First-principles data

According to r²SCAN, the (111) facet of Zr₃HfO (Pm3̄m, #221) (HfZr₃ termination above O) has a vacuum work function of 4.46 eV.